{"formula": "Ni2 W1", "sg": "P6/mmm, hexagonal", "xc": "EAM (force field)", "shear modulus (Hill average) [GPa]": 65.04, "Young's modulus (Hill average) [GPa]": 173.5, "elastic constant C11 [GPa]": 269.8, "elastic constant C12 [GPa]": 122.5, "elastic constant C13 [GPa]": 103.8, "elastic constant C33 [GPa]": 377.7}
{"formula": "Mg3 Pd1", "sg": "P63/mmc, hexagonal", "xc": "DFT (r2SCAN)", "reflectance (450 nm) [%]": 64, "reflectance (550 nm) [%]": 65, "reflectance (633 nm) [%]": 69, "reflectance (650 nm) [%]": 70}
{"formula": "cobalt distannide", "sg": "I4/mcm, tetragonal", "xc": "CHGNet 0.3.0 (machine-learned potential)", "remark": "without LO-TO splitting", "highest zone-center phonon frequency [cm-1]": 105}
{"formula": "Ti1 V1 W2", "sg": "Immm, orthorhombic", "xc": "DFT (r2SCAN)", "field gradient Vzz (Ti) [×10²¹ V/m²]": -2.34, "field gradient's asymmetry (Ti)": 0.27, "quadrupole coupling size (Ti) [MHz]": 14.0, "highest NQR line (Ti) [MHz]": 2.97, "field gradient Vzz (V) [×10²¹ V/m²]": -3.47, "field gradient's asymmetry (V)": 0.75}